[MACE-MPA-0 (machine-learned potential)] Pt5NiGe3Si [Amm2, no. 38]: cell volume V = 313.3 Å³, number of atoms in the cell = 20
[PBEsol] CaZn2P2 [P-3m1, no. 164]: cell volume V (Z = 1) = 92.66 Å³